monoclinic LuCu₂O₄ (C2/c) by r²SCAN => 11 component of the elastic stiffness tensor in Voigt notation 260 GPa, 12 component of the elastic stiffness tensor in Voigt notation 119 GPa, 13 component of the elastic stiffness tensor in Voigt notation 134 GPa, 22 component of the elastic stiffness tensor in Voigt notation 411 GPa, 23 component of the elastic stiffness tensor in Voigt notation 126 GPa, 33 component of the elastic stiffness tensor in Voigt notation 250 GPa
tetragonal ordered Hf₀.₅Zr₀.₅N (P4/mmm) by r²SCAN => 11 component of the elastic stiffness tensor in Voigt notation 478 GPa, 12 component of the elastic stiffness tensor in Voigt notation 221 GPa, 13 component of the elastic stiffness tensor in Voigt notation 119 GPa, 33 component of the elastic stiffness tensor in Voigt notation 585 GPa, 44 component of the elastic stiffness tensor in Voigt notation 129 GPa, 66 component of the elastic stiffness tensor in Voigt notation 232 GPa
MgZn2-type ScRu₂ by r²SCAN => 11 component of the elastic stiffness tensor in Voigt notation 287 GPa, 12 component of the elastic stiffness tensor in Voigt notation 181 GPa, 13 component of the elastic stiffness tensor in Voigt notation 163 GPa, 33 component of the elastic stiffness tensor in Voigt notation 267 GPa, 44 component of the elastic stiffness tensor in Voigt notation 48.3 GPa
orthorhombic Ca₄AgAl₃ (Pmm2) by r²SCAN => 44 component of the elastic stiffness tensor in Voigt notation 29.7 GPa, 55 component of the elastic stiffness tensor in Voigt notation 21.6 GPa, 66 component of the elastic stiffness tensor in Voigt notation 34.7 GPa